DFT results

Rh4YLa2As3 in P-4m2
functional: r2SCAN
elastic constant C11: 187 GPa
elastic constant C12: 91.8 GPa
elastic constant C13: 96.3 GPa
elastic constant C33: 165 GPa
elastic constant C44: 18.2 GPa
elastic constant C66: 81.5 GPa

HfZnN2 in P3m1
functional: r2SCAN
elastic constant C11: 379 GPa
elastic constant C12: 138 GPa
elastic constant C13: 96.4 GPa
elastic constant C33: 384 GPa
elastic constant C44: 57.6 GPa
elastic constant C14: 5.4 GPa

C7H5BrN2 in P21/c
functional: r2SCAN+rVV10
elastic constant C46: -1.6 GPa

Nb3InO9 in P21
functional: r2SCAN
elastic constant C46: 10.5 GPa